Computed values

With PBE+U, we obtain for Na3LiMnO3 in Cc a volume of the conventional unit cell (Z = 4) of 486.4 Å³ and a volume per atom of 15.20 Å³.

With LDA+U, we obtain for C4Cl3CoO4Pb in R3 a volume of the unit cell (hexagonal axes) of 687.3 Å³ and a number of atoms in the cell of 39.

Calculations on KInSe2 in I-42d with LDA (remark: doubtful: it relaxed to a cell whose proportions differ from the given one's by over 8%) yield a cell volume V (Z = 4) of 483.1 Å³ and a volume per atom of 30.19 Å³.

Calculations on TiClF3 in I4_1/a with r²SCAN yield a unit cell volume (80 atoms) of 1679 Å³.

Calculations on Ti2Fe3Sn in P-3m1 with r²SCAN yield a unit cell volume (6 atoms) of 86.76 Å³.

With BEEF-vdW, we obtain for Ti6MoCu in Pmmm a unit cell volume of 130.1 Å³ and a number of formula units Z of 1.

With HSEsol+SOC, we obtain for Y4HfZrN6 in C2/m a cell volume V (24 atoms) of 314.9 Å³ and a volume per atom of 13.12 Å³.

Calculations on InGaSc2O6 in R3 with GGA-PBEsol yield a unit-cell volume (hexagonal axes) of 341.5 Å³ and a number of atoms in the cell of 30.

Calculations on TaCoNi2 in Fmmm with HSE12s yield a unit-cell volume of 188.9 Å³ and a number of atoms in the cell of 16.

With GGA-PBEsol, we obtain for Hf2ZrTiO8 in Cmmm a cell volume V of 286.1 Å³ and a number of formula units Z of 2.

Calculations on PbHgSe2 in C2/m with GGA-PBEsol yield a cell volume V of 406.6 Å³ and a number of atoms in the cell of 16.

Calculations on Tl2Hg3O4 in C2/c with r2SCAN+rVV10 yield a cell volume V (36 atoms) of 681.8 Å³ and a volume per atom of 18.94 Å³.

Calculations on CsLiCdS2 in P3m1 with WC yield a unit cell volume of 126.5 Å³ and a number of formula units Z of 1.

Calculations on hexagonal zirconium ruthenium phosphide with r2SCAN+rVV10 yield a volume of the unit cell of 136.4 Å³, a number of atoms in the cell of 9 and a volume per atom of 15.16 Å³.

Calculations on HfMnFe4 in F-43m with r²SCAN yield a unit cell volume of 321.1 Å³ and a number of atoms in the cell of 24.

With r²SCAN, we obtain for LiNb7O12 in P2_1/c a unit-cell volume of 1011 Å³ and a number of formula units Z of 4.